r²SCAN predicts that VO2 (vanadium dioxide) (C2/m, #12) has a conventional cell volume of 184.3 Å³ and a number of atoms in the cell of 18.

LDA predicts that LuCaS2 (R-3m, #166) has a conventional cell volume (hexagonal axes, Z = 3) of 235.4 Å³.

PET-OMAD-S+D3(BJ) (machine-learned potential) gives Cu2NaKTe2 (C2/m, #12) a conventional cell volume of 281.0 Å³, a number of formula units Z of 2 and a volume per atom of 23.42 Å³.

r²SCAN+U gives Ra2Cu(OH)6 (P21/c) a conventional cell volume of 347.4 Å³ and a number of atoms in the cell of 30.

r²SCAN+rVV10 gives LiGeBO4 (I-4) a conventional cell volume of 138.0 Å³, a number of formula units Z of 2 and a volume per atom of 9.860 Å³.

LDA gives Bi2Sb2Se3Te3 (Cm, #8) (remark: doubtful: it relaxed to a cell whose proportions differ from the given one's by over 8%) a conventional cell volume of 589.9 Å³ and a number of formula units Z of 2.

EAM (force field) gives Cu3Ti (Pmmn, #59) a conventional cell volume (Z = 2) of 106.1 Å³.

r²SCAN predicts that ScFe4As2 (P42/mnm) has a conventional cell volume of 202.7 Å³, a number of formula units Z of 2 and a volume per atom of 14.48 Å³.

r²SCAN gives SnCuTlN2 (P-4m2, #115) a conventional cell volume of 90.48 Å³ and a number of formula units Z of 1.

r²SCAN+U gives WMnLi2O6 (R3, #146) a conventional cell volume (hexagonal axes) of 283.5 Å³ and a number of formula units Z of 3.

GGA-PBEsol predicts that CuPt-ordered Ga0.5In0.5Sb (R3m, #160) has a conventional cell volume (hexagonal axes, 12 atoms) of 379.2 Å³.

r²SCAN gives Zn5Co (Cm, #8) a conventional cell volume (12 atoms) of 158.4 Å³.

r²SCAN gives WHf3 (Immm, #71) a conventional cell volume of 163.7 Å³ and a number of atoms in the cell of 8.

optB88-vdW predicts that bcc Fe (Im-3m) has a conventional cell volume (2 atoms) of 22.50 Å³ and a volume per atom of 11.25 Å³.

HSE gives ordered Sn0.4Si0.1Ge0.5 (Imm2, #44) a conventional cell volume (20 atoms) of 543.1 Å³.

optB88-vdW predicts that SnPbCl6 (Pmma, #51) has a conventional cell volume of 474.8 Å³ and a number of atoms in the cell of 16.